Task: estimate the r2SCAN result for HgGaPaO5 in C2/c.
Answer: field gradient Vzz (Ga) 5.01 ×10²¹ V/m², field gradient's asymmetry (Ga) 0.59, quadrupole coupling size (Ga) 20.7 MHz and highest NQR line (Ga) 10.9 MHz

Q: What does r2SCAN give for ScTi2 in P-62m?
A: The field gradient Vzz (Sc) is 1.04 ×10²¹ V/m², the field gradient's asymmetry (Sc) is 0.18, the quadrupole coupling size (Sc) is 5.53 MHz and the highest NQR line (Sc) is 1.18 MHz.